Calculated properties

[OFR2] B2 Cr1 Mn1 in Amm2, no. 38: DOS near EF (about ±0.2 eV) = 0.598 states/eV per atom, average Fermi velocity = 2.840 10⁵ m/s, spin polarization ratio near the Fermi energy = 15.93 %, largest on-site spin moment = 1.901 μB
[r2SCAN+rVV10] Li3 Pa2 Se6 Tl1 in C2/m, no. 12: mean atomic volume = 25.8 Å3/atom
[the study of adsorption in HSE06 (starting from r2SCAN's structures)] Po1 Si1 Zr1(001) surface in P4/nmm, no. 129: O adsorption energy (HSE06) = 1.05 eV, S adsorption energy (HSE06) = 1.30 eV, HSE06 adsorption energy difference ΔE_O* − ΔE_S* = -0.25 eV
[r2SCAN+rVV10] Ba1 Ca1 O1 Sb2 Sr2 in I4mm, no. 107, at 600 K: median heat-carrier speed in the least thermally conductive direction = 1.7 km s⁻¹, median relaxation time τ of the heat carriers in the most thermally resistive direction = 12 ps